First-principles data

crystal  symmetry  functional  density of states at the Fermi level [per eV per atom]
Sc₂NiGe₂  P4/mbm  r2SCAN  0.45
La₂Ag₃Al₅  P-4m2  r2SCAN  0.54
CaAu₂Bi₂  P2₁/m  r²SCAN+rVV10  0.20
La5Rh4Si10  P4/mbm  r2SCAN  0.48
YScMgGa  F-43m  r2SCAN  0.62
Ba₂LaIrO₆  R-3  r2SCAN  0.28
Y7Au2S2  Imm2  r2SCAN  0.51
LaMg₄Zn₈  I4/mmm  r2SCAN  0.23
Y2ScCu  P4mm  r2SCAN  0.93
Mg₅Pd₆Zn  Immm  r2SCAN  0.39
ZrPd₄In₃  P4/mmm  r2SCAN  0.45
YMnFe  Imma  r2SCAN  1.20
Mn₂Pd₈S  P4/mmm  r2SCAN  0.44
BaFe2Al3  Cmcm  r2SCAN  0.57
La₂ScPd₂  P4/mbm  r2SCAN  1.12
NbW₃  P4/mmm  r2SCAN  0.37
PrCuAl  P-62m  r2SCAN  0.63
Co₃In₄  R-3m  r2SCAN  0.59
Cr₅SnS₈  Cm  r2SCAN  0.18
Y₁₀RuAl₃  P6₃/mmc  r2SCAN  0.76
ScZr₁₂Al₃  P4/mmm  r2SCAN  1.01
Sc₂Co₅P₃  Cmc2₁  r2SCAN  0.44
MgAg₆Ga₅  C2/m  r2SCAN  0.33
RhPd2Zn3Ga3  P-62m  r2SCAN  0.44